Calculated properties

Formula  Space group  Method  Result
CaAgZn5  Pnma  r2SCAN  Ca 3d contribution to N(EF) in states per eV per Ca atom 0.35; Ag 4d contribution to N(EF) in states per eV per Ag atom 0.029; Zn 3d contribution to N(EF) in states per eV per Zn atom 0.004
La2Ni4InSi3  P-4m2  r2SCAN  La 5d contribution to N(EF) in states per eV per La atom 0.76; La 4f contribution to N(EF) in states per eV per La atom 0.075; Ni 3d contribution to N(EF) in states per eV per Ni atom 0.64; In 5s contribution to N(EF) in states per eV per In atom 0.039; In 5p contribution to N(EF) in states per eV per In atom 0.47; Si 3p contribution to N(EF) in states per eV per Si atom 0.46
BaIn4Sn2  No. 136  r2SCAN  Ba 5d contribution to N(EF) in states per eV per Ba atom 0.29; In 5s contribution to N(EF) in states per eV per In atom 0.12; In 5p contribution to N(EF) in states per eV per In atom 0.22; Sn 5s contribution to N(EF) in states per eV per Sn atom 0.081; Sn 5p contribution to N(EF) in states per eV per Sn atom 0.27
TlGeVTe3  No. 11  r2SCAN+rVV10  Tl 6s contribution to N(EF) in states per eV per Tl atom 0.003; Tl 6p contribution to N(EF) in states per eV per Tl atom 0.037; Ge 4s contribution to N(EF) in states per eV per Ge atom 0.008; Ge 4p contribution to N(EF) in states per eV per Ge atom 0.013; V 3d contribution to N(EF) in states per eV per V atom 0.45; Te 5s contribution to N(EF) in states per eV per Te atom 0.002
ScIrBi  No. 216  r2SCAN  Sc 3d contribution to N(EF) in states per eV per Sc atom 0.88; Ir 5d contribution to N(EF) in states per eV per Ir atom 0.64; Bi 6s contribution to N(EF) in states per eV per Bi atom 0.024; Bi 6p contribution to N(EF) in states per eV per Bi atom 0.64
Zr2AuAl  No. 139  r2SCAN  Zr 4d contribution to N(EF) in states per eV per Zr atom 1.37; Au 5d contribution to N(EF) in states per eV per Au atom 0.17; Al 3p contribution to N(EF) in states per eV per Al atom 0.32
Mg16Al12Si  No. 8  r2SCAN  Al 3p contribution to N(EF) in states per eV per Al atom 0.34; Si 3p contribution to N(EF) in states per eV per Si atom 0.40
Ti12NbSn3  No. 47  r2SCAN  Ti 3d contribution to N(EF) in states per eV per Ti atom 1.07; Nb 4d contribution to N(EF) in states per eV per Nb atom 0.61; Sn 5s contribution to N(EF) in states per eV per Sn atom 0.015; Sn 5p contribution to N(EF) in states per eV per Sn atom 0.17
CeZn3  No. 62  r2SCAN  Ce 5d contribution to N(EF) in states per eV per Ce atom 1.15; Ce 4f contribution to N(EF) in states per eV per Ce atom 1.48; Zn 3d contribution to N(EF) in states per eV per Zn atom 0.011